Compound, Space group, Functional, Unit cell volume (Z = 4) [Å³]
Cd2ZnSeTe2, Cmc21, r2SCAN meta-GGA, 734.4